First-principles data

Task: estimate the r²SCAN+rVV10 result for Ti (0001) (P6$_{3}$/mmc)/Rb$_{2}$PbCl$_{6}$ (111) (Fm-3m) (remark: this method failed a lab check: work of separation).
Answer: work of separation 2.98 J/m^2

Q: What does r²SCAN+rVV10 give for AlAs (110) (F-43m)/XeF$_{4}$ (10-2) (P2$_{1}$/c)?
A: The work of separation is 6.50 J/m^2, the shortest nearest-neighbour distance across the interface is 1.62 Å and the interface dipole potential is -3.95 eV.

Q: What does r²SCAN+rVV10 give for As$_{2}$Te$_{3}$ (100) (C2/m)/Ge (111) (Fd-3m), lattice match 2?
A: The work of separation is 0.645 J/m^2, the shortest nearest-neighbour distance across the interface is 2.48 Å and the interface dipole potential is -0.344 eV.

Task: estimate the r²SCAN+rVV10 result for Cu(001) on W-ended WC(0001) (tungsten carbide structure).
Answer: work of separation 4.39 J/m^2, work of adhesion W$_{ad}$ (at most 2γ_metal) 4.04 J/m^2, equilibrium wetting angle θ$_{eq}$ 0 deg and interlayer distance at the interface 2.14 Å

Q: What does r²SCAN+rVV10 give for SrPd$_{2}$ (110) (Fd-3m)/BaPd (010) (Cmcm)?
A: The work of separation is 1.67 J/m^2, the shortest nearest-neighbour distance across the interface is 2.71 Å and the contact potential across the interface is 1.72 eV.

Task: estimate the r²SCAN+rVV10 result for Sn (110) (I4$_{1}$/amd)/BaNb$_{7}$O$_{9}$ (001) (P4/mmm).
Answer: work of separation 0.975 J/m^2, shortest nearest-neighbour distance across the interface 2.89 Å and contact potential across the interface 1.56 eV

Task: estimate the r²SCAN+rVV10 result for W$_{2}$C (101) (Pbcn)/BaAg$_{2}$ (011) (Imma).
Answer: work of separation 2.20 J/m^2, shortest nearest-neighbour distance across the interface 2.41 Å and contact potential across the interface 1.98 eV

Task: estimate the r²SCAN+rVV10 result for MgI$_{2}$ (0001) (P-3m1)/SrIn$_{2}$P$_{2}$ (0001) (P6$_{3}$/mmc).
Answer: work of separation 0.440 J/m^2, shortest nearest-neighbour distance across the interface 3.74 Å and interface dipole potential -0.474 eV

Q: What does r²SCAN+rVV10 give for Sr$_{2}$NBr (10-11) (R-3m)/Si (100) (Fd-3m)?
A: The work of separation is 1.28 J/m^2, the shortest nearest-neighbour distance across the interface is 1.73 Å and the interface dipole potential is -2.18 eV.

Task: estimate the r²SCAN+rVV10 result for YSi$_{2}$ (001) (I4$_{1}$/amd)/CsCl (110) (Pm-3m) (remark: this method failed a lab check: work of separation).
Answer: work of separation 0.28 J/m^2

Task: estimate the r²SCAN+rVV10 result for R-3m Sb(0001) on P63mc AlN(11-20) (remark: this method failed a lab check: work of separation).
Answer: work of separation 0.601 J/m^2

Task: estimate the r²SCAN+rVV10 result for Sb$_{2}$S$_{3}$ (101) (Pnma)/CuGaSe$_{2}$ (110) (I-42d), lattice match 2.
Answer: work of separation 0.288 J/m^2, shortest nearest-neighbour distance across the interface 2.27 Å and interface dipole potential -0.255 eV